Simulation summary

PET-MAD-S 1.6 (machine-learned potential) run on In5P3As2 in R3m finished: volume of the conventional unit cell (hexagonal axes) = 803.3 Å³, number of atoms in the cell = 30
PBEsol+D3(BJ) run on Ag2ZnSnSTe3 in Cm finished: volume of the conventional unit cell (Z = 2) = 440.7 Å³, volume per atom = 27.54 Å³
DFT-PBEsol run on Sr2IrGa2 in C2/m finished: volume of the conventional unit cell = 496.5 Å³, number of atoms in the cell = 20, volume per atom = 24.83 Å³
DFT-r2SCAN run on cuprite-type silver oxide finished: volume of the conventional unit cell (Z = 2) = 107.3 Å³, volume per atom = 17.89 Å³
PBEsol+SOC run on LaAgZn2 in F-43m finished: volume of the conventional unit cell (Z = 4) = 324.4 Å³
r²SCAN+rVV10 run on C10H14Cl2N4OZn in P-1 finished: volume of the conventional unit cell (64 atoms) = 660.5 Å³
PET-OMat-S (machine-learned potential) run on La2Ni2AlSi in P4mm finished: volume of the conventional unit cell (Z = 1) = 125.5 Å³
PBE+D3(BJ) run on YLuCl6 in C2 finished: volume of the conventional unit cell = 471.9 Å³, number of formula units Z = 2
DFT-HSE06 run on MgCdSe2 in I-42d finished: volume of the conventional unit cell = 442.0 Å³, number of formula units Z = 4
MACE-MPA-0 (machine-learned potential) run on TaAs (tantalum arsenide) in I41md finished: volume of the conventional unit cell (8 atoms) = 139.6 Å³, volume per atom = 17.45 Å³
DFT-r2SCAN run on BaZnGa3 in I4mm finished: volume of the conventional unit cell = 220.9 Å³, number of formula units Z = 2, volume per atom = 22.09 Å³
SevenNet-l3i5 (machine-learned potential) run on Zn2ZrGeO6 in R3 finished: volume of the conventional unit cell (hexagonal axes, Z = 3) = 331.9 Å³
DFT-r2SCAN run on YCu4P3 in P4/nmm finished: volume of the conventional unit cell (Z = 2) = 233.6 Å³, volume per atom = 14.60 Å³
DFT-r2SCAN run on CsVTeSe2 in P-1 finished: volume of the conventional unit cell (Z = 2) = 337.6 Å³
revTPSS run on Ta2W2Pt in P4/nmm finished: volume of the conventional unit cell = 163.0 Å³, number of formula units Z = 2
DFT-PBEsol run on SrPdAl2 in P21/m (remark: doubtful: it relaxed to a cell whose proportions differ from the given one's by over 8%) finished: volume of the conventional unit cell (Z = 2) = 174.2 Å³, volume per atom = 21.77 Å³